First-principles data

* orthorhombic MoY2O6(101) slab (space group P212121): DFT-r2SCAN adsorption energy of CO by the try's functional -0.53 eV